First-principles data

At the PET-OMAD-S+D3(BJ) (machine-learned potential) level, monoclinic CdZn2Se3 in P21/m shows a volume of the unit cell of 249.8 Å³, a number of atoms in the cell of 12 and a volume per atom of 20.81 Å³.
According to r2SCAN+D3(BJ)-ATM, tetragonal Li2RaGeSe4 in I-42m has a cell volume of 423.3 Å³, a number of atoms in the cell of 16 and a volume per atom of 26.46 Å³.
According to r2SCAN meta-GGA, rhombohedral TlZr2AsS2 in R-3m has a volume of the unit cell (hexagonal axes, 18 atoms) of 446.4 Å³.
At the PET-OMat-S (machine-learned potential) level, tetragonal AgInSiTe4 in I-4 shows a conventional cell volume of 466.0 Å³ and a number of atoms in the cell of 14.
According to r2SCAN+U+rVV10, BiCoMn2O6 in Pbcm has a unit cell volume (Z = 4) of 426.8 Å³.
According to DFT (PBEsol), FeRhPdMn in I-4m2 has a volume of the unit cell of 105.5 Å³, a number of atoms in the cell of 8 and a volume per atom of 13.18 Å³.
At the HSE06 hybrid DFT level, monoclinic MgCdHg2Se4 in Pm shows a cell volume of 228.5 Å³ and a number of formula units Z of 1.
According to r2SCAN meta-GGA, orthorhombic CsCu5S3 has a unit-cell volume of 337.0 Å³, a number of formula units Z of 2 and a volume per atom of 18.72 Å³.
At the r2SCAN meta-GGA level, orthorhombic PrLuSe3 in Cmcm shows a cell volume V (20 atoms) of 528.8 Å³.
At the r2SCAN+rVV10 level, tetragonal Th3O4Te2 in I4/mmm shows a unit cell volume (18 atoms) of 365.8 Å³ and a volume per atom of 20.32 Å³.
At the DFT (PBEsol) level, tetragonal Al4NPAs2 in P-4m2 shows a cell volume (Z = 1) of 146.4 Å³.
According to DFT-LDA, monoclinic GaAlS2Se in Cm has a volume of the conventional unit cell of 216.1 Å³, a number of formula units Z of 2 and a volume per atom of 21.61 Å³.
At the r2SCAN meta-GGA level, Ca2CeZrAs4 in P2/m shows a unit-cell volume (Z = 1) of 198.7 Å³.
At the vdW-DF-cx level, theta-CuAl2 in I4/mcm shows a unit cell volume (12 atoms) of 175.4 Å³.
According to DFT (PBEsol), hexagonal NbIr2 in P6/mmm has a volume of the unit cell (Z = 1) of 45.88 Å³ and a volume per atom of 15.29 Å³.
At the PET-OMat-S (machine-learned potential) level, orthorhombic HfTa in Cmmm shows a cell volume of 79.89 Å³ and a number of atoms in the cell of 4.
According to r2SCAN meta-GGA, Lu6NiPdSn in Immm has a cell volume of 863.3 Å³ and a number of atoms in the cell of 36.
At the r2SCAN meta-GGA level, orthorhombic ZrMnFe in Cmcm shows a conventional cell volume of 367.0 Å³ and a number of atoms in the cell of 24.
At the Tersoff (force field) level, 21R-SiC in R3m shows a unit cell volume (hexagonal axes, Z = 21) of 423.6 Å³.
According to DFT (PBE), K2PtCl6-type Rb2HfCl6 has a volume of the unit cell (Z = 4) of 1129 Å³.
At the r2SCAN meta-GGA level, NaFeN in P63mc shows a unit cell volume of 85.44 Å³, a number of atoms in the cell of 6 and a volume per atom of 14.24 Å³.
According to DFT (PBEsol), CdZn3S3Se in P3m1 has a unit cell volume (8 atoms) of 170.4 Å³ and a volume per atom of 21.29 Å³.
At the Stillinger-Weber (force field) level, Cd5S2Se3 in I-4m2 shows a conventional cell volume of 530.3 Å³, a number of formula units Z of 2 and a volume per atom of 26.52 Å³.
At the DFT (PBEsol) level, AgInFe4O8 in F-43m (remark: not the ground state) shows a unit cell volume (Z = 4) of 641.9 Å³.
At the optB88-vdW level, tetragonal CaAuMnSi2 in I-4m2 shows a volume of the unit cell of 180.2 Å³ and a number of formula units Z of 2.
At the DFT (PBEsol) level, rhombohedral La13Sm3Mg4Cu4 in R3m shows a volume of the unit cell (hexagonal axes) of 2112 Å³, a number of formula units Z of 3 and a volume per atom of 29.34 Å³.
According to r2SCAN meta-GGA, monoclinic MgCr3HfN5 in P21/m has a unit cell volume of 194.0 Å³ and a number of atoms in the cell of 20.
According to DFT (PBEsol), orthorhombic ordered Hf0.5Ti0.5S2 in Cmmm has a cell volume (12 atoms) of 247.3 Å³.
At the SevenNet-0+D3(BJ) (machine-learned potential) level, rhombohedral MgGeBr6 in R3 shows a volume of the conventional unit cell (hexagonal axes, Z = 3) of 706.3 Å³ and a volume per atom of 29.43 Å³.
At the r2SCAN+rVV10 level, triclinic C8H6ClN3O in P-1 shows a unit cell volume (38 atoms) of 386.8 Å³.
According to MACE-MPA-0 (machine-learned potential), tetragonal Hf2GeSiO8 in I-4 has a volume of the conventional unit cell of 246.1 Å³ and a number of formula units Z of 2.
According to DFT (PBEsol), rhombohedral Al5PAsSb3 in R3m has a unit cell volume (hexagonal axes, 30 atoms) of 780.4 Å³.